DFT results

Ga5NPAs3 in Cm by PBEsol -> cell volume V (20 atoms) 388.9 Å³
LuAuO2 in R-3m by PBEsol -> cell volume V (hexagonal axes) 185.4 Å³, number of atoms in the cell 12
3R-NbSe2 by rev-vdW-DF2 -> cell volume V (hexagonal axes, 9 atoms) 195.9 Å³, volume per atom 21.77 Å³
Ta3Nb3As3Sb2P in C2 by r2SCAN+SOC -> cell volume V (Z = 2) 442.8 Å³
C28H12F4N4O2S2 in P-1 by PET-MAD-S 1.6+D3(BJ) (machine-learned potential) -> cell volume V (Z = 1) 586.9 Å³
K2ZrO3 in Pnma by r²SCAN -> cell volume V (24 atoms) 428.3 Å³
MgPt5Sn in P4/mmm by r²SCAN -> cell volume V 118.9 Å³, number of atoms in the cell 7
KDyO2 in R-3m by PBEsol -> cell volume V (hexagonal axes, Z = 3) 189.3 Å³
Hf3Si3N8 in P-6 by PBE -> cell volume V 193.0 Å³, number of atoms in the cell 14, volume per atom 13.78 Å³
US2Cl2 in R-3m by rVV10 -> cell volume V (hexagonal axes, Z = 3) 413.6 Å³
W2CrCo3Ga2 in Pn-3m by PBE -> cell volume V 205.9 Å³, number of atoms in the cell 16
D022 HfAl3 by r²SCAN -> cell volume V (Z = 2) 135.9 Å³, volume per atom 16.99 Å³
LuIn2Bi2As in P-6m2 by r2SCAN+rVV10 -> cell volume V (Z = 1) 218.3 Å³
Zr2Cr3Si5 in C2/c by r²SCAN -> cell volume V (40 atoms) 584.0 Å³
In5N2P2As in I-4m2 by SevenNet-0 (machine-learned potential) -> cell volume V 450.5 Å³, number of atoms in the cell 20
SO3 in P21/c by HSE06+D3(BJ) -> cell volume V (16 atoms) 213.3 Å³
GeSe2 in P21/c by r2SCAN+rVV10 -> cell volume V (12 atoms) 331.1 Å³
Ta4C3Si in Pmm2 by optB88-vdW -> cell volume V (Z = 1) 104.3 Å³
MoTeSe in Cm by r2SCAN+rVV10 -> cell volume V (Z = 6) 420.9 Å³
Zr4TiGa in P4/mmm by PBEsol -> cell volume V (6 atoms) 120.3 Å³
CoAgGaSb in Pmn21 by PET-OMat-S (machine-learned potential) -> cell volume V 140.9 Å³, number of atoms in the cell 8, volume per atom 17.62 Å³
SrLa5Ga5SiO18 in P3 by r²SCAN -> cell volume V (30 atoms) 344.1 Å³
fluorite CdF2 in Fm-3m by CHGNet 0.3.0 (machine-learned potential) -> cell volume V 165.9 Å³, number of formula units Z 4
Zr3Nb2N5 in C2/m by r²SCAN -> cell volume V (Z = 2) 231.0 Å³